DFT results

Within DFT-r2SCAN, Sc6Zn5Sn in Cmmm is found to have a Fermi-level density of states of 0.77 per eV per atom.

La2CoPtO6 in P2_1/c was studied in r2SCAN+U, where its highest phonon frequency ω_max equals 640 cm^-1, its highest LO phonon frequency at Γ equals 621 cm^-1, its phonon band centre equals 305 cm^-1, its Debye temperature from the mean phonon frequency equals 586 K, its largest phonon band gap equals 33 cm^-1 and its zero-point energy equals 56.8 meV atom⁻¹.